DFT results

| Crystal | Space group | Method | Result |
|---|---|---|---|
| Al2Pd4YLa | P-6m2 | PET-OMat-S (machine-learned potential) | volume of the unit cell 160.5 Å³; number of atoms in the cell 8 |
| scheelite-type LuAsO4 | - | DFT (PBEsol) | conventional cell volume 269.0 Å³; number of formula units Z 4 |